PBE predicts that InAuO (Cmme) has a cell volume (12 atoms) of 260.6 Å³.
LDA predicts that Ca2Co3Au (R-3m) has a unit-cell volume (hexagonal axes, Z = 3) of 278.0 Å³.
r2SCAN+rVV10 predicts that In4Ag (P4/mcc) has a unit cell volume of 240.9 Å³ and a number of atoms in the cell of 10.
r2SCAN+SOC gives Hf4Zr4MoW3Ir4 (P-43m) a unit-cell volume of 284.3 Å³, a number of formula units Z of 1 and a volume per atom of 17.77 Å³.
PBEsol predicts that Sr2Sb2Te (I4/mmm) has a volume of the unit cell of 324.1 Å³ and a number of formula units Z of 2.
PBE predicts that NbScH2 (Pmmm) has a volume of the unit cell (Z = 1) of 46.60 Å³ and a volume per atom of 11.65 Å³.
MACE-MPA-0 (machine-learned potential) predicts that ScAcAgKSe4 (P2/m) has a conventional cell volume (8 atoms) of 223.4 Å³.
SevenNet-l3i5 (machine-learned potential) gives Lu2SSe2 (C2) a unit cell volume of 531.7 Å³, a number of formula units Z of 4 and a volume per atom of 26.58 Å³.
r2SCAN+rVV10 gives C18H48Si4Sn (R3) a conventional cell volume (hexagonal axes) of 1960 Å³ and a number of formula units Z of 3.
r2SCAN predicts that Mn2LiF6 (P42/mnm) has a volume of the conventional unit cell of 204.7 Å³ and a number of formula units Z of 2.
rVV10 predicts that Zr2IClBr4 (Pm) has a volume of the unit cell of 252.7 Å³ and a number of formula units Z of 1.
SOGGA gives AlGa4InP4Sb2 (Cm) a unit-cell volume of 562.7 Å³ and a number of atoms in the cell of 24.